Crystal; Symmetry; Case; Theory; Speed of longitudinal sound [km/s]
cesium lead antimonide (CsPbSb); P3m1, #156; temperature: 600, bands: hse06, carriers: holes, doping: 19; derived from strained cells' stresses (r²SCAN+rVV10); 2.5